* LiLuPtGe in F-43m, no. 216: GGA-PBEsol (remark: doubtful) ⟨ε_∞⟩ 23.56, directionally averaged long-wavelength refractive index 4.854
* zinc-blende MgS: PBEsol+D4 ⟨ε_∞⟩ 4.149, directionally averaged long-wavelength refractive index 2.037, Δn (n_e − n_o) 0.000; vs observed: MgS (Fm-3m): refractive index 2.271 (at 589 nm, 298 K); MgS (rock-salt, Fm-3m): electronic permittivity 5.11
* ZnCdHfO4 in Amm2: r2SCAN+D3(BJ)-ATM ⟨ε_∞⟩ 4.420, directionally averaged long-wavelength refractive index 2.102
* Ag2SiS3 in Cc, -2% uniaxial strain along [010]: GGA-PBEsol (remark: doubtful) ⟨ε_∞⟩ 7.663, directionally averaged long-wavelength refractive index 2.768